orthorhombic InSY$_3$ [No. 63] was studied in r²SCAN+rVV10, where its d ln M/d ln V equals 0.85 and its bulk modulus −V(∂P/∂V) equals 70.2 GPa.